First-principles data

Q: What does r2SCAN meta-GGA give for Ti3ZnGa4 (Pmna)?
A: The D(EF) is 0.48 per eV per atom.

Task: estimate the r2SCAN meta-GGA result for CrNi15Zn4 (P4/mmm).
Answer: D(EF) 0.67 per eV per atom